Computed values

Y6Ag5Sb (Immm, No. 71) / DFT (r2SCAN) / imaginary part of the dielectric constant due to interband transitions at 0.5 eV 73 / imaginary part of the dielectric constant due to interband transitions at 0.75 eV 37 / imaginary part of the dielectric constant due to interband transitions at 1 eV 26 / imaginary part of the dielectric constant due to interband transitions at 1.25 eV 17 / imaginary part of the dielectric constant due to interband transitions at 1.5 eV 16 / imaginary part of the dielectric constant due to interband transitions at 2 eV 12
Mn3AlC (Pm-3m) / r²SCAN+DMFT at 600 K with a fixed double counting / share of the density of states projected onto magnetic ions at the poorer gap edge in dynamical mean-field theory (0 if there is no gap or a wide band sets it) 0.00 % / DMFT lasting moment m averaged over the Mn sites 1.64 Bohr magnetons
ZrAuIn2 (P4/mmm, No. 123) / LAK (remark: doubtful: it includes the strain energy of another functional's geometry) / E_f -0.35 eV/atom
Mg5VRh6 (Cmmm, No. 65) / DFT (r2SCAN) / g(E_F) 0.47 per eV per atom
beta-zirconium nitride chloride / r²SCAN+rVV10 / K_0 55 GPa
PdRhIrS4 (Imma, No. 74) / DFT (r2SCAN) / D(E_F) with spin-orbit interaction 0.58 per eV per atom
Rb2KMg3H9 (R-3m, No. 166) / DFT (r2SCAN) / D_calc 2.19 g/cc / E_compound − E_competing phases 14 meV per atom / cohesive energy of the solid 2.23 eV/atom
CuAgGa4 (P4/mmm, No. 123) / DFT (r2SCAN) / per-atom electron population of the occupied Ga(4p) states 2.1 / occupied Ga 4p band centre relative to E_F -3.68 eV